Calculated properties

* Fe2Co (space group #164): PBEsol total magnetic moment per atom 2.3 Bohr magnetons per atom